Computed values

Task: estimate the PBEsol+DMFT result for Ta3W4Ru [Pmm2].
Answer: γ 14.224 mJ/(mol K²)

Task: estimate the PBEsol+DMFT result for Sc3HfCo4 [Pmmm, #47].
Answer: γ 23.608 mJ/(mol K²)

Q: What does PBEsol+DMFT give for Ti4CrFe3 [P4/mmm, #123]?
A: The γ is 15.344 mJ/(mol K²).

Q: What does PBEsol+DMFT give for Ru4IrCo [P3m1] (-2.4% uniaxial strain along [11-20], other dimensions held)?
A: The γ is 22.524 mJ/(mol K²).